Simulation summary

Fe2P (I4/mcm) was studied in DFT (r2SCAN), where its cell volume (12 atoms) equals 134.9 Å³.